First-principles data

| Compound | Space group | System | Theory | Result |
|---|---|---|---|---|
| thallium dihydrogen phosphite (TlH₂PO₃) | Pna2₁, No. 33 | - | r2SCAN meta-GGA | cV(298 K) 0.348 J/g·K |
| AlInSe₂Te₂Zn | C2, No. 5 | - | r²SCAN+rVV10 | ΔEf -0.66 eV per atom |
| HfSi2 on InAlAs2(001) | - | - | r2SCAN meta-GGA | specific interfacial energy 0.103 J/m2 |
| GaLaO₆W | P2₁/c, No. 14 | - | r2SCAN meta-GGA | computed band-gap energy 3.53 eV |
| BaZn2AsSb | P4/nmm | (100) surface, 4.8 Å film | DFT-LDA | surface energy 0.62 J/m2 |
| Au₃SSe₃V | R3m, No. 160 | - | HSE06 hybrid DFT | lowest optical phonon frequency at Γ (imaginary shown as negative) 29.05 cm^-1 |
| HfTaW | Imma, No. 74 | - | DFT (PBEsol) | isotropic aggregate VP 4.255 km/s; polycrystalline transverse sound velocity 2.074 km/s; Debye characteristic temperature from elastic data 261.9 K |
| Ho2CuB4O10 | P21/c | - | r²SCAN shifted to the HSE06 gap | long-wavelength index of refraction 1.80; ε_inf 3.23; RI at 589 nm 1.82; zero-frequency electronic birefringence Δn(0) 0.053; birefringence (λ = 589 nm) 0.059; Abbe number Vd 61 |
| As₃Ga₂In | Imm2, No. 44 | - | PET-OMat-S (machine-learned potential) | average volume per atom 25.7 Å3/atom |
| YCu3Ga2 | P63/mmc | - | r2SCAN meta-GGA | NN Cu–Ga separation 2.39 angstrom; minimum Cu–Cu interatomic distance 2.61 angstrom; NN Y–Ga separation 3.03 angstrom |
| Ca2Ta2O7 | Cmc21 | electrons | r²SCAN+SOC | S (900 K, doping 1e+18 cm⁻³) -614 μV K⁻¹; S (900 K, doping 1e+19 cm⁻³) -417 μV K⁻¹; S (900 K, doping 1e+20 cm⁻³) -223 μV K⁻¹; S (900 K, doping 1e+21 cm⁻³) -80 μV K⁻¹ |
| Ac₂I₂Pb | R3̄m, No. 166 | - | r²SCAN+rVV10 | ΔEf -1.37 eV per atom |
| AuPtRhY | Pmmm, No. 47 | - | r2SCAN meta-GGA | absorption cross section per unit volume of a small sphere in water from 400 to 700 nm 10 μm²/μm³; absorption cross section per unit volume of a small sphere in water from 700 to 1350 nm 5.3 μm²/μm³ |
| AgScS2 | P-3m1 | interstitial S | r²SCAN with HSE06 band edges | zero-phonon line for hole capture in charge state -2 1.27 eV; Franck-Condon shift dFC for capture of a hole by a center of charge -2 1.04 eV |
| W5MoCr4 | P4/mmm | - | r2SCAN meta-GGA | modulus of elasticity in shear 139 GPa; E-modulus 359 GPa; Poisson's ratio 0.29; crystal density 14.4 g/cm^3; B 291 GPa; A^U 0.19 |
| Au₄YZn₆ | P6̄m2, No. 187 | - | r2SCAN meta-GGA | plasma frequency 5.64 eV; square root of the mean-square Fermi velocity 7.62 ×10⁵ m/s; ρλ 12.5 ×10⁻¹⁶ Ω m²; lowest Drude plasma frequency 4.79 eV; maximum plasma energy ħω_p 7.04 eV; resistivity scaling figure of merit ρλ for the best axis 8.59 ×10⁻¹⁶ Ω m² |